Calculations on a random mixed crystal of Ag0.9Cu0.1InTe2 (I-42d, #122) with r²SCAN+rVV10 yield a mean separation between nearest-neighbor copper and tellurium atoms of 2.59 angstrom and a mean separation between nearest-neighbor silver and tellurium atoms of 2.77 angstrom.

With r²SCAN, we obtain for a random mixed crystal of Cu2ZnSiSe2S2 (Pmn21, #31) a mean separation between nearest-neighbor copper and selenium atoms of 2.41 angstrom, a mean separation between nearest-neighbor copper and sulfur atoms of 2.29 angstrom, a mean separation between nearest-neighbor zinc and selenium atoms of 2.46 angstrom, a mean separation between nearest-neighbor zinc and sulfur atoms of 2.37 angstrom, a mean separation between nearest-neighbor silicon and selenium atoms of 2.29 angstrom and a mean separation between nearest-neighbor silicon and sulfur atoms of 2.16 angstrom.

Calculations on a random mixed crystal of Ga0.896In0.104Se (R3m, #160) with r²SCAN+rVV10 yield a mean separation between nearest-neighbor indium and gallium atoms of 2.59 angstrom, a mean separation between nearest-neighbor indium and selenium atoms of 2.63 angstrom, an average first-neighbour Ga–Ga interatomic distance of 2.44 angstrom and a mean separation between nearest-neighbor gallium and selenium atoms of 2.46 angstrom.

Calculations on a random mixed crystal of Ni3Si0.5Ga0.5 (Pm-3m, #221) with r²SCAN yield a mean separation between nearest-neighbor nickel and silicon atoms of 2.46 angstrom and a mean separation between nearest-neighbor nickel and gallium atoms of 2.50 angstrom.

With r²SCAN, we obtain for a random alloy of Cu2Cd0.75Mn0.25SnS4 (I-42m) a mean separation between nearest-neighbor cadmium and sulfur atoms of 2.54 angstrom and a mean separation between nearest-neighbor manganese and sulfur atoms of 2.43 angstrom.

Calculations on a random alloy of Nb0.75Y0.25B2 (P6/mmm) with r²SCAN yield a mean separation between nearest-neighbor niobium and boron atoms of 2.49 angstrom and a mean separation between nearest-neighbor yttrium and boron atoms of 2.54 angstrom.

With r²SCAN+rVV10, we obtain for a random mixed crystal of Zn0.25Cd0.75S (P63mc, #186) a mean separation between nearest-neighbor cadmium and sulfur atoms of 2.53 angstrom and a mean separation between nearest-neighbor zinc and sulfur atoms of 2.35 angstrom.

Calculations on a random mixed crystal of CaMo0.75V0.25O3 (Pnma, #62) with r²SCAN+U yield a mean separation between nearest-neighbor vanadium and oxygen atoms of 1.98 angstrom and a mean separation between nearest-neighbor molybdenum and oxygen atoms of 2.02 angstrom.